DFT results

1. zinc-blende mercury telluride, -3% biaxial strain in the (110) plane: r²SCAN D_calc 7.905 g/cm³, mean nearest-neighbour (NN) spacing 2.816 Å, minimum first-shell distance around Te 2.816 Å, maximum first-shell bond length around tellurium 2.829 Å, relative change in the (110) interplanar spacing 2.913 %; vs lab value: unstrained HgTe (F-43m): density 8.081 g/cm³ (single crystal, 290 K)
2. ZrFe6Ga6 (Immm): r²SCAN D_calc 7.75 g/cm³, energy relative to the most stable decomposition products -27 meV per atom, atomisation energy per atom 4.17 eV atom⁻¹, electronic density of states at the Fermi level N(EF) 0.37 per eV per atom
3. Co₁₅LuS₃₂Zn₈ (R-3m): r²SCAN D_calc 4.81 g/cm³, energy relative to the most stable decomposition products 30 meV per atom, atomisation energy per atom 3.94 eV atom⁻¹
4. Fe₂HKMn₄O₁₂ (C2/m): r2SCAN+U D_calc 4.41 g/cm³, energy relative to the most stable decomposition products 21 meV per atom
5. amorphous Hf63Zr20Al17 oxide: r2SCAN+rVV10 (remark: a learned potential made the glass) material density 7.794 g/cm³, E 140.256 GPa, cation coordination number (mean) 6.100, mean bond length ⟨d⟩ 2.072 Å, energy of formation from the elements -3.624 eV atom⁻¹
6. DySbSc (P4/nmm): r²SCAN D_calc 7.14 g/cm³, energy relative to the most stable decomposition products -64 meV per atom, electronic density of states at the Fermi level N(EF) 0.63 per eV per atom
7. a-SiScON (30.2 at.% Si, 7.5 at.% Sc, 43.6 at.% O and 18.7 at.% N): a learned potential mass density ρm 2.782 g/cm³, atomic number density ρ0 78.092 atoms/nm³, mean coordination number (CN) of cations 4.278
8. amorphous zinc gallium oxide (Ga/(Zn+Ga) = 0.46): r2SCAN+rVV10 (remark: a learned potential made the glass) material density 5.30 g/cm³
9. Bi₂Ga₆KRh₄Ru₄ (P4/mmm): r²SCAN D_calc 9.54 g/cm³, energy relative to the most stable decomposition products 111 meV per atom, atomisation energy per atom 4.49 eV atom⁻¹, electronic density of states at the Fermi level N(EF) 0.63 per eV per atom
10. AcAs₂Cu (I4/mmm): r2SCAN+rVV10 D_calc 8.26 g/cm³, atomisation energy per atom 4.47 eV atom⁻¹, electronic density of states at the Fermi level N(EF) 0.228 per eV per atom
11. Sb2SiSe7 (P1): r2SCAN+rVV10 D_calc 4.76 g/cm³, energy relative to the most stable decomposition products 29 meV per atom, atomisation energy per atom 3.20 eV atom⁻¹
12. AgBa₂O₅Ta (Cmcm): r²SCAN D_calc 7.32 g/cm³, energy relative to the most stable decomposition products 34 meV per atom, atomisation energy per atom 5.93 eV atom⁻¹
13. AlZn (P6₃/mmc): r²SCAN D_calc 5.06 g/cm³, energy relative to the most stable decomposition products 23 meV per atom, atomisation energy per atom 2.51 eV atom⁻¹, electronic density of states at the Fermi level N(EF) 0.30 per eV per atom
14. Au₆CuIn₂ (C2/m): r²SCAN D_calc 15.32 g/cm³, mean nearest-neighbour (NN) spacing 2.801 Å, lattice parameter along the a axis 9.427 Å, unit-cell edge length b 4.006 Å, cell length c 8.944 Å, conventional-cell β 108.8 degrees
15. CoTa₂F₁₂·2H₂O (P-1): r2SCAN+rVV10 D_calc 4.75 g/cm³, energy relative to the most stable decomposition products 4 meV per atom, atomisation energy per atom 4.91 eV atom⁻¹
16. Mn4AlSnC2 (P-6m2): r²SCAN D_calc 6.53 g/cm³
17. InNbO₈P₂ (C2/m): r²SCAN D_calc 3.50 g/cm³
18. CuF₇SrZn (P4₂/mmc): r²SCAN D_calc 4.73 g/cm³, energy relative to the most stable decomposition products 71 meV per atom, atomisation energy per atom 3.98 eV atom⁻¹
19. Ru₂Si₂Yb (I4/mmm): r²SCAN D_calc 8.66 g/cm³
20. AgCa₂Co₃ (R-3m): r²SCAN D_calc 5.816 g/cm³, mean nearest-neighbour (NN) spacing 2.726 Å, lattice parameter along the a axis 5.057 Å, cell length c 14.11 Å, average of the 12 shortest interatomic distances from the Ag site 2.884 Å
21. PtFe3 (R-3m): r²SCAN D_calc 11.44 g/cm³, mean nearest-neighbour (NN) spacing 2.546 Å, lattice parameter along the a axis 2.715 Å, cell length c 24.73 Å, average of the 12 shortest interatomic distances from the Fe site 2.638 Å
22. amorphous bismuth niobium oxide (Nb/(Bi+Nb) = 0.39): r2SCAN+rVV10 (remark: a learned potential made the glass) material density 6.740 g/cm³, E 50.502 GPa, cation coordination number (mean) 5.485, mean bond length ⟨d⟩ 2.171 Å, energy of formation from the elements -2.061 eV atom⁻¹
23. GaLa₂Si (P2₁/m): r²SCAN D_calc 5.78 g/cm³, energy relative to the most stable decomposition products -16 meV per atom, atomisation energy per atom 4.63 eV atom⁻¹, electronic density of states at the Fermi level N(EF) 0.46 per eV per atom
24. CdPbSe₂Sn₂Te₂ (Pmmm): PBEsol D_calc 7.109 g/cm³, mean nearest-neighbour (NN) spacing 3.002 Å, lattice parameter along the a axis 4.310 Å, unit-cell edge length b 6.095 Å, cell length c 8.627 Å, mean nearest-neighbour (NN) distance of selenium for a coordination number of 6 3.050 Å
25. a-Te-Se-Ge (34.6 at.% Se and 23 at.% Ge, balance Te): a learned potential mass density ρm 4.752 g/cm³, atomic number density ρ0 29.169 atoms/nm³, average coordination 2.524
26. Mg₂MnN₄W (P2₁): r²SCAN D_calc 5.54 g/cm³, energy relative to the most stable decomposition products 49 meV per atom, atomisation energy per atom 5.14 eV atom⁻¹
27. amorphous titanium silicon tantalum oxide (Si/(Ti+Si+Ta) = 0.29, Ta/(Ti+Si+Ta) = 0.14): r2SCAN+rVV10 (remark: a learned potential made the glass) material density 3.94 g/cm³
28. MoNb₄Ti₄ (I4/mmm): r²SCAN (remark: elastically unstable) D_calc 7.03 g/cm³
29. Ho8PtCu8Pb7 (Fmm2): r²SCAN D_calc 11.09 g/cm³, energy relative to the most stable decomposition products 97 meV per atom, electronic density of states at the Fermi level N(EF) 0.36 per eV per atom
30. Nb2Rh (Fmmm): r²SCAN D_calc 9.670 g/cm³, mean nearest-neighbour (NN) spacing 2.683 Å, lattice parameter along the a axis 3.536 Å, unit-cell edge length b 4.412 Å, cell length c 12.71 Å, average of the 12 shortest interatomic distances from the Rh site 2.833 Å
31. GaPd₇ (Fm-3m): r²SCAN D_calc 11.46 g/cm³, energy relative to the most stable decomposition products 25 meV per atom, atomisation energy per atom 4.18 eV atom⁻¹, electronic density of states at the Fermi level N(EF) 1.35 per eV per atom
32. CeDyS3 (P21/m): r²SCAN D_calc 5.65 g/cm³, total magnetic moment without the Dy 4f contribution 1 μB per formula unit; vs lab value: CeDyS3 (Gd2S3 type, Pnma): density 5.98 g/cm³ (X-ray density, X-ray diffraction)